Computed values

| Compound | Symmetry | Theory | Remark | Result |
|---|---|---|---|---|
| cesium tetrahydridoborate (CsBH4) | F-43m | r2SCAN+D3(BJ) | - | unit cell volume (24 atoms) 384.4 Å³ |
| BaSrSnSeS3 | Ama2 | r2SCAN+rVV10 | - | unit cell volume 828.5 Å³; number of atoms in the cell 28 |
| CrMn5GaGe | Amm2 | PBEsol | doubtful | unit cell volume (16 atoms) 185.1 Å³ |
| NiRhBiTe | P3m1 | r2SCAN | - | unit cell volume (Z = 1) 78.64 Å³ |
| Sc3Se3S | P21/m | r2SCAN+rVV10 | - | unit cell volume 305.6 Å³; number of atoms in the cell 14 |
| Ta4ZnGaC2 | P-6m2 | r2SCAN | - | unit cell volume 114.1 Å³; number of atoms in the cell 8; volume per atom 14.26 Å³ |
| YTiGe | P4/nmm | PBEsol | - | unit cell volume (6 atoms) 122.1 Å³; volume per atom 20.34 Å³ |
| strontium magnesium tungstate (Sr2MgWO6) | P4/mcc | r2SCAN | - | unit cell volume (20 atoms) 251.4 Å³; volume per atom 12.57 Å³ |